Formula & Space group & System & Theory & Remark & Result \\
\hline
Ga3Ru on amorphous Al2O3 & - & - & r2SCAN & a learned potential made the glass & work function of the parted electrode 4.193 eV; unrelaxed work of separation 0.757 J/m² \\
(02$\bar{2}$1) scandium hydroxide surface & #148 & - & r2SCAN & - & surface energy 0.8 J/m2 \\
V$_{3}$MoRu & #12 & - & r2SCAN & - & mean Bader charge (V) 0.66 e; mean Bader charge (Mo) -0.60 e; mean Bader charge (Ru) -1.40 e \\
Ba$_{2}$Bi$_{2}$O$_{7}$ & #74 & at 600 kelvin & r2SCAN & - & frequency below which heat is carried (50%) 40 cm-1; frequency below which heat is carried (90%) 210 cm-1 \\
NiGa & #12 & - & r2SCAN & - & plasma frequency 4.83 eV; rms Fermi velocity 5.13 ×10⁵ m/s; resistivity times mean free path 12.0 ×10⁻¹⁶ Ω m²; lowest plasma frequency 3.27 eV; highest plasma frequency 6.15 eV; resistivity times mean free path along best axis 7.99 ×10⁻¹⁶ Ω m² \\
La$_{4}$SiO$_{8}$ & #62 & - & r2SCAN with HSE06 band edges & - & p type limit above valence band 1.31 eV \\
HfMn2As2 & I4/mmm & +1% biaxial strain in the (110) plane, other dimensions held & PBEsol & - & theoretical band gap 0.0 eV \\
Ba$_{3}$Al(BO$_{3}$)$_{3}$ & #148 & - & r2SCAN & - & distance to the next valence band 0.00 eV \\
Ca$_{2}$LaIn$_{9}$ & #123 & - & r2SCAN & - & volume 26 Å³/atom \\
WNi & #63 & - & HSE06 & - & lowest optical phonon at the zone centre (negative if imaginary) 72.72 cm⁻¹ \\
amorphous Al$_{2}$O$_{3}$ with a crystalline VWC$_{2}$ metal gate, interfacial oxygen 7 nm⁻² & - & - & r2SCAN with HSE06 band edges & a learned potential made the glass; doubtful & hole barrier 3.325 eV \\
TaPt$_{9}$Al$_{2}$ & #123 & - & r2SCAN & - & mean Bader basin volume (Ta) 11.4 Å³; mean Bader basin volume (Pt) 17.6 Å³; mean Bader basin volume (Al) 5.5 Å³ \\
SmMnSi & #129 & - & r2SCAN & - & mean Bader basin volume (Sm) 21.2 Å³; mean Bader basin volume (Mn) 14.1 Å³; mean Bader basin volume (Si) 25.5 Å³ \\
GeSCl2 & Pnna & - & r2SCAN+rVV10 & - & energy of formation -0.9 eV/atom \\
BaNiRh2 & R-3m & - & r2SCAN & - & largest spin moment within a sphere 0.67 μB \\
ZrRhGa$_{4}$ & #63 & - & r2SCAN & - & mean Bader basin volume (Zr) 15.7 Å³; mean Bader basin volume (Rh) 19.1 Å³; mean Bader basin volume (Ga) 16.3 Å³ \\
Cd$_{2}$TeS & #122 & - & r2SCAN+rVV10 and r2SCAN & signs depend on the cell's orientation & piezoelectric strain coefficient (d14) -9.2 pC/N; piezoelectric strain coefficient (d36) -7.8 pC/N \\
K$_{2}$Ca(CO$_{3}$)$_{2}$ & #166 & negative charge carriers (e⁻) & HSE06 + spin-orbit coupling & - & Seebeck coefficient at 600 K (doping 1e+18 per cm³) -545 μV/K; Seebeck coefficient at 600 K (doping 1e+19 per cm³) -349 μV/K; Seebeck coefficient at 600 K (doping 1e+20 per cm³) -169 μV/K; Seebeck coefficient at 600 K (doping 1e+21 per cm³) -74 μV/K \\
W2MoCo & R-3m & - & r2SCAN & - & energy of formation 0.4 eV/atom \\
Co$_{2}$Ni$_{2}$Ir & #12 & - & r2SCAN & - & elastic constant (C44) 146 GPa; elastic constant (C55) 89.0 GPa; elastic constant (C66) 131 GPa; elastic constant (C15) 51.4 GPa; elastic constant (C25) 4.1 GPa; elastic constant (C35) -52.9 GPa \\
NiRuIr$_{2}$ & #123 & - & r2SCAN & - & site moments (Ni) 0.56 μB; site moments (Ru) -0.08 μB; site moments (Ir) 0.13 μB \\
Ta$_{2}$NbFe$_{9}$ & #166 & - & r2SCAN & - & states at Fermi level with spin-orbit coupling 0.71 per eV per atom; cohesive energy with spin-orbit coupling 5.20 eV/atom \\
LiAg$_{2}$TaSe$_{4}$ & #82 & - & PET-MAD-S 1.6 (machine-learned potential) & - & elastic constant C44 12.06 GPa; Poisson's ratio (Hill average) 0.374; longitudinal speed of sound in a polycrystal 3.008 km/s; transverse speed of sound in a polycrystal 1.351 km/s; elastic Debye temperature 152.7 K \\
Ca$_{2}$SiSe$_{4}$ & #11 & - & r2SCAN+rVV10 & - & hole mass (along b) 0.30 m_e; hole mass (at 5° from [101]) 1.4 m_e; hole mass (at 15° from [10−1]) 1.9 m_e \\
CoHfF6 & R-3m & - & r2SCAN+U & - & energy above hull 19 meV/atom; density 4.46 g/cm³; formation energy with spin-orbit coupling -3.423 eV/atom \\
MgNiZn & #74 & - & r2SCAN & - & resistivity times mean free path along worst axis 23.0 ×10⁻¹⁶ Ω m² \\
Zn3CdSSe2Te & P1 & +1.6% uniaxial strain along [001], other dimensions held & r2SCAN & - & theoretical band gap 1.4 eV \\
NbMn$_{2}$Pt$_{9}$ & #123 & - & r2SCAN & - & theoretical band gap 0.0 eV \\
Sr2GaN & Cmcm & (011) surface & r2SCAN & - & surface energy 0.5 J/m2 \\
Tb$_{5}$C$_{2}$Br$_{9}$ & #14 & - & HSE06 & 4f levels left out & theoretical least direct gap 1.31 eV \\
Cr$_{3}$Zn$_{3}$O$_{8}$ & #166 & UUD spin structure & HSE06 & - & largest spin moment on one atom 2.826 μB \\
Mg$_{2}$ZnO$_{3}$ & #164 & - & r2SCAN+rVV10 & - & lattice thermal conductivity in its best direction at 300 K by the Boltzmann equation in r2SCAN 15.66 W/(m K); rise in the lattice thermal conductivity in r2SCAN with dispersion forces at 300 K with one isotope of each element 4.1 % \\